First-principles data

HSEsol gives PdRh4 (No. 71) (remark: doubtful: a missing or small moment may come from starting with too little spin, or none) a cell volume V of 134.0 Å³ and a number of atoms in the cell of 10.